Simulation summary

CdZn4Se5 [I-4m2], (001) surface, ending in half a plane of Cd over Se / r2SCAN / surface energy: 0.59 J/m²
Ca$_2$MgS$_3$ [Immm], (100) face, 11.6 Å film / PBEsol / surface energy: 1.00 J/m²